Task: estimate the r2SCAN result for Rh4Pt (space group I4/m).
Answer: min. optical phonon freq. at Γ (imag. as negative) 151.5 cm⁻¹